DFT results

B2 InRh was studied in PBEsol+DMFT, where its γel equals 4.468 mJ/(mol K²).

the vanadium iron aluminum oxide V4FeAl2O (space group P-3m1) was studied in PBEsol+DMFT, where its γel equals 14.704 mJ/(mol K²).

Within PBEsol+DMFT, CaRhSiN (space group P4/nmm) is found to have a γel of 0.840 mJ/(mol K²).

Within PBEsol+DMFT, the Zr-Fe-Al compound ZrFe2Al (space group Immm) is found to have a γel of 25.024 mJ/(mol K²).

Within PBEsol+DMFT, Co3Ni (space group I4/mmm) is found to have a γel of 77.20 mJ/(mol K²).

Zr3RhSi3Ge2 (space group P-62m) was studied in PBEsol+DMFT, where its γel equals 8.982 mJ/(mol K²).

Within PBEsol+DMFT, the niobium tin platinum telluride NbSn2PtTe8 (space group P3m1) is found to have a γel of 22.02 mJ/(mol K²).

ordered Nb0.5Ta0.5WSi (space group Fmm2) (using the HfTaW2Si2 cell parameters) was studied in PBEsol+DMFT, where its γel equals 6.354 mJ/(mol K²).

Within PBEsol+DMFT, the ruthenium tungsten molybdenum oxide RuWMoO8 (space group Cm) (under biaxial strain of -0.75% in the (100) plane) is found to have a γel of 8.92 mJ/(mol K²).

the aluminum hafnium vanadium nitride Al2HfVN4 (space group R3m) (using the Cr2HfVN4 cell parameters) was studied in PBEsol+DMFT, where its γel equals 7.104 mJ/(mol K²).

Within PBEsol+DMFT, the nickel indium gallium nitride Ni6InGaN (space group F-43m) is found to have a γel of 13.545 mJ/(mol K²).

CuGeOS (space group P4/nmm) was studied in PBEsol+DMFT, where its γel equals 3.612 mJ/(mol K²).

Within PBEsol+DMFT, the magnesium nickel sulfide MgNi3S4 (space group P-43m) (under +1.5% shear between [001] and [110]) is found to have a γel of 22.712 mJ/(mol K²).

Within PBEsol+DMFT, the calcium ruthenium carbide CaRuC (space group P4/nmm) (at 4.5 gigapascals) is found to have a γel of 4.230 mJ/(mol K²).

The (110) facet of Ti-Pd compound Ti3Pd2 (space group P4/mmm) (4.0 Å thin film) was studied in PBEsol+DMFT, where its γel equals 47.460 mJ/(mol K²).

Within PBEsol+DMFT, the niobium titanium platinum selenide NbTiPtSe6 (space group P3m1) is found to have a γel of 8.784 mJ/(mol K²).